{"compound": "B2Fe3", "space_group": "P4/mbm", "method": "r2SCAN", "remark": "without LO-TO splitting", "top optical phonon [cm-1]": 739}
{"compound": "Cu2MgO4", "space_group": "I41/a", "method": "r2SCAN", "remark": "without LO-TO splitting", "top optical phonon [cm-1]": 707}
{"compound": "ordered In0.4Ga0.6As0.8Sb0.2", "space_group": "R3m", "system": "-1% biaxial strain in the (0001) plane", "method": "r2SCAN", "remark": "without LO-TO splitting", "top optical phonon [cm-1]": 254}
{"compound": "Hf5Hg", "space_group": "P4/mmm", "method": "MACE-MPA-0 (machine-learned potential)", "remark": "without LO-TO splitting", "top optical phonon [cm-1]": 121}
{"compound": "SiTe3", "space_group": "Pnma", "method": "r2SCAN+rVV10", "remark": "has imaginary modes; without LO-TO splitting", "top optical phonon [cm-1]": 373}
{"compound": "F5GaKRb", "space_group": "Pmmm", "method": "r2SCAN", "remark": "without LO-TO splitting", "top optical phonon [cm-1]": 523}
{"compound": "TiSn(BO3)2", "space_group": "R-3", "method": "r2SCAN", "remark": "has imaginary modes; without LO-TO splitting", "top optical phonon [cm-1]": 1223}
{"compound": "Ag2SrTe2", "space_group": "P-3m1", "method": "PBEsol", "remark": "without LO-TO splitting", "top optical phonon [cm-1]": 132}